When Ti<sub>4</sub>O in #13 is calculated with r2SCAN, intrinsic part, bands filled at 300 K, the r2SCAN spin Hall conductivity with spin polarization parallel to the spin current is 17 ħ/e S/cm and the r2SCAN SHC is -32 ħ/e S/cm.